Computed values

GaLuO₃ [P6₃cm, no. 185] by r²SCAN (remark: signs depend on the cell's orientation) => frequency-doubling coefficient d33 0.88 pm/V, frequency-doubling coefficient d31 -0.46 pm/V
PdNa₂S₂ [Cmc2₁, no. 36] by r²SCAN (remark: signs depend on the cell's orientation) => frequency-doubling coefficient d31 30.9 pm/V, frequency-doubling coefficient d33 6.01 pm/V, frequency-doubling coefficient d32 -1.50 pm/V
YLuO₃ [C2, no. 5] by r²SCAN (remark: signs depend on the cell's orientation) => frequency-doubling coefficient d16 -0.20 pm/V, frequency-doubling coefficient d22 0.12 pm/V, frequency-doubling coefficient d23 0.10 pm/V, frequency-doubling coefficient d14 0.00 pm/V
BiMg₂SrSb [P3m1, no. 156] by r²SCAN (remark: signs depend on the cell's orientation) => frequency-doubling coefficient d33 -17.6 pm/V, frequency-doubling coefficient d22 -4.47 pm/V, frequency-doubling coefficient d31 -2.87 pm/V